Cd1 Ge1 Li2 Te4 in I4̄2m, No. 121 was studied in HSE06, where its κ_lat (a axis, 300 K, HSE06 BTE) equals 4.30 W/m-K, its κL along b at room temperature (BTE, HSE06) equals 4.30 W/m-K, its κL along c at room temperature (HSE06, phonon BTE) equals 2.51 W/m-K, its phonon mean-free-path at a normalised accumulated thermal conductivity of 0.5 at room temperature (Peierls–Boltzmann equation, HSE06) equals 71.6 nm, its direction-averaged LTC in the isotopically pure limit at room temperature (phonon BTE at the HSE06 level) equals 3.79 W/m-K and its relative weight of the four-phonon channel in the scattering of phonons that carry heat, from HSE06-based Boltzmann transport at room temperature equals 19.1 %.
Within HSE06, Cu2 O4 Y1 in C2/c, No. 15 (remark: without scattering by spins) is found to have a κ_lat (a axis, 300 K, HSE06 BTE) of 16.95 W/m-K, a κL along b at room temperature (BTE, HSE06) of 17.64 W/m-K, a κL along c at room temperature (HSE06, phonon BTE) of 17.57 W/m-K, a direction-averaged LTC in the isotopically pure limit at room temperature (phonon BTE at the HSE06 level) of 16.97 W/m-K and a largest principal value of the lattice thermal conductivity tensor at room temperature (HSE06, phonon BTE) of 17.72 W/m-K.